DFT results

crystal & space group & system & functional & remark & result \\
\hline
NaBe$_4$SbO$_7$ & P6$_3$mc & p-type carriers & HSE06+SOC & - & (S²σ/τ)_max at T = 300 K 17 ×10¹⁰ W/(m K² s) \\
Bi$_2$Sn$_3$Se$_6$ & R$\bar{3}$m & - & r2SCAN+rVV10 & without LO-TO splitting & ω$_{max}$(Γ) 174 1/cm \\
Pd9Ag2Au & P4/mmm & - & r2SCAN & - & second-order elastic constant C$_{11}$ 199 GPa; second-order elastic constant C$_{12}$ 143 GPa; second-order elastic constant C$_{13}$ 146 GPa; second-order elastic constant C$_{33}$ 201 GPa; second-order elastic constant C$_{44}$ 74.9 GPa; second-order elastic constant C$_{66}$ 72.5 GPa \\
Y$_3$C$_2$Sb & P6$_3$/mmc & - & r2SCAN & - & E$_{form}$ -0.60 eV atom⁻¹ \\